First-principles data

Formula & Symmetry & System & Functional & Remark & Result \\
\hline
Ta$_{4}$BN & No. 119 & - & SevenNet-l3i5 (machine-learned potential) & - & lowest zone-center optical phonon frequency (negative if imaginary) 108.5 cm^-1 \\
NbMo & P4/nmm & - & r²SCAN & - & mean net atomic charge of Nb from Bader analysis 0.37 e; mean net atomic charge of Mo from Bader analysis -0.37 e \\
Ge5SiN8 & F-43m & -1.5% biaxial strain in the (111) plane & PBEsol & without LO-TO splitting & highest Γ-point phonon frequency 890 cm^-1 \\
TaLaBa$_{2}$O$_{6}$ & No. 12 & vacancy on the Ba sublattice, in the growth that favours it most & r2SCAN with HSE06 band edges & further charges may be stable & formation energy E$_{f}$ of the defect with charge +2 for a Fermi level at the top of the valence band 1.92 eV; formation energy E$_{f}$ of the defect with charge 0 for a Fermi level at the top of the valence band 3.41 eV; formation energy E$_{f}$ of the defect with charge -1 for a Fermi level at the top of the valence band 4.11 eV; formation energy E$_{f}$ of the defect with charge -2 for a Fermi level at the top of the valence band 5.24 eV \\
NiAs-type titanium monoselenide & - & neutral vacancy on the Ti sublattice, Ti-rich & r²SCAN & Another defect let the crystal relax to a form that is 12 meV per atom lower, so the crystal is unstable at 0 K, and these numbers are for the undistorted form & formation energy before geometry optimization 0.78 eV; total moment difference (final − initial) 1 Bohr magnetons \\
Fe$_{2}$Cu$_{4}$O$_{5}$ & No. 122 & - & r2SCAN+U & - & highest magnetic moment on any atom 3.67 Bohr magnetons; saturation magnetization 0.00 T; ferromagnetic stabilization energy relative to the lowest competing magnetic order -221 meV per magnetic atom \\
Sc3HfZr2Ni6 & C2/m & +2% biaxial strain in the (001) plane & r²SCAN & - & calculated VBM–CBM gap 0.00 eV \\
Tl5GaS4 & Pmmn & - & r2SCAN+rVV10 & - & per-atom electron population of the occupied S(3p) states 4.6; VBM-referenced center of mass of the occupied S 3p partial DOS -2.15 eV \\
Y2Sn & Pnma & - & r²SCAN & - & volume-normalized absorption cross section of a small nanosphere in water (400–700 nm) 17 μm²/μm³; volume-normalized absorption cross section of a small nanosphere in water (700–1350 nm) 5.6 μm²/μm³ \\
GaMnCuO$_{4}$ & No. 91 & - & r2SCAN+U & - & E$_{hull}$ 36 meV/atom; density 5.81 g/cm3 \\
W$_{3}$Sc$_{2}$Si$_{4}$ & No. 62 & - & r²SCAN & - & per-atom electron population of the occupied Sc(3d) states 2.0; centroid of the occupied Sc 3d PDOS (E$_{F}$ = 0) -2.64 eV; per-atom electron population of the occupied W(5d) states 5.3; centroid of the occupied W 5d PDOS (E$_{F}$ = 0) -3.02 eV; per-atom electron population of the occupied Si(3p) states 2.9; centroid of the occupied Si 3p PDOS (E$_{F}$ = 0) -4.13 eV \\
Zn$_{4}$RbAs$_{3}$ & No. 123 & - & r²SCAN & - & mean phonon frequency 123 cm^-1; Debye temperature from the mean phonon frequency 235 K; widest gap in the phonon density of states 11 cm^-1; zero-point energy (ZPE) 22.8 meV/atom; constant-volume specific heat capacity at 298 K 0.337 kJ/(kg K) \\